| Compound | Symmetry | Method | Remark | net magnetisation [μB per formula unit] |
|---|---|---|---|---|
| Ti2Te3 | #148 | r2SCAN+rVV10 | - | 0.83 |
| Na2NiBeGa4As3 | #194 | r²SCAN | - | 0.00 |
| Co2FeAl | #63 | PBE | another spin order may be lower | 4.95 |
| VOF3 | #36 | r2SCAN+rVV10 | - | 0.00 |